DFT results

compound & method & result \\
\hline
triiron silicide (110)/aluminum arsenide (110) junction & r2SCAN+rVV10 & shortest nearest-neighbour distance across the interface 2.40 angstrom; interfacial dipole shift 0.56 eV \\
tungsten carbide (10$\bar{1}$0)/barium hexafluorogermanate (11$\bar{2}$0) junction & r2SCAN+rVV10 & shortest nearest-neighbour distance across the interface 2.90 angstrom; interfacial dipole shift 0.0563 eV \\
diplatinum silicide (100)/hexagonal silicon nitride (10$\bar{1}$0) junction & r2SCAN+rVV10 & shortest nearest-neighbour distance across the interface 2.08 angstrom; interfacial dipole shift -0.885 eV \\
Pmmn CuTe(001) on Pmc21 InGaN2(010) [wurtzite (10-10)] & r2SCAN+rVV10 & shortest nearest-neighbour distance across the interface 2.74 angstrom; interfacial dipole shift 0.00 eV \\
I4/mmm In(101) on P21/c As2Se3(010) & r2SCAN+rVV10 & shortest nearest-neighbour distance across the interface 3.04 angstrom; interfacial dipole shift -0.43 eV \\
Pm-3m HfIr3(100) on I4/mmm Ba3In2O6(001) & r2SCAN+rVV10 & shortest nearest-neighbour distance across the interface 1.99 angstrom; interfacial dipole shift 2.51 eV \\
diyttrium carbide (0001)/indium monoselenide (0001) (P6$_{3}$/mmc) junction & r2SCAN+rVV10 & shortest nearest-neighbour distance across the interface 2.80 angstrom; interfacial dipole shift -0.889 eV \\
LiTl(110)/rhombohedral germanium telluride (11$\bar{2}$0) junction & r2SCAN+rVV10 & shortest nearest-neighbour distance across the interface 2.70 angstrom; interfacial dipole shift -0.90 eV \\
TiGa$_{3}$(001)/Sr$_{3}$Sn$_{2}$O$_{7}$(100) junction & r2SCAN+rVV10 & shortest nearest-neighbour distance across the interface 1.74 angstrom; interfacial dipole shift 2.37 eV \\
silica(001) (P4$_{3}$2$_{1}$2)/thallium chloride (100) junction & r2SCAN+rVV10 & shortest nearest-neighbour distance across the interface 2.18 angstrom \\
yttrium oxyfluoride (0001)/silica(101) (P4$_{1}$2$_{1}$2) junction & r2SCAN+rVV10 & shortest nearest-neighbour distance across the interface 1.60 angstrom; interfacial dipole shift -2.79 eV \\
P63mc MoN(10-10) on C2/c V2Se9(110) & r2SCAN+rVV10 & shortest nearest-neighbour distance across the interface 1.98 angstrom; interfacial dipole shift -0.28 eV \\
Ta$_{2}$Ni(101)/copper indium telluride (103) junction & r2SCAN+rVV10 & shortest nearest-neighbour distance across the interface 2.33 angstrom; interfacial dipole shift -0.54 eV \\
nickel(II) sulfide (10$\bar{1}$1)/manganese titanate (01$\bar{1}$2) junction & r2SCAN+rVV10 & shortest nearest-neighbour distance across the interface 1.92 angstrom \\
I4/m Hf5Te4(110) on P63mc ZnO(11-20) & r2SCAN+rVV10 & shortest nearest-neighbour distance across the interface 1.95 angstrom; interfacial dipole shift -0.98 eV \\
thulium oxysulfide (0001)/silica(101) (P4$_{1}$2$_{1}$2) junction & r2SCAN+rVV10 & shortest nearest-neighbour distance across the interface 1.62 angstrom; interfacial dipole shift -2.52 eV \\